InGaCuO₄ (Cm, no. 8) / SCAN (remark: another spin order may be lower) / magnetic moment 1.01 μB per formula unit
MnTe (F-43m) / r2SCAN / magnetic moment 0.00 μB per formula unit
SrRh₂Sb₂ (P3₂21, no. 154) / PBEsol / magnetic moment 0.00 μB per formula unit
USb₂O₆ (C2/m, no. 12) / r2SCAN+rVV10 / magnetic moment 0.00 μB per formula unit
Ni2CoMoO6 (C2/m) / r2SCAN+U / magnetic moment 0.00 μB per formula unit
Ca₂Ti₂MnO₈ (C2/m, no. 12) / PBE+U (remark: another spin order may be lower) / magnetic moment 3.00 μB per formula unit
Sc₅IrPd₄ (P4/mmm, no. 123) / r2SCAN / magnetic moment 0.00 μB per formula unit
La₂MgNiO₆ (C2/m, no. 12) / r2SCAN+U+rVV10 / magnetic moment 0.00 μB per formula unit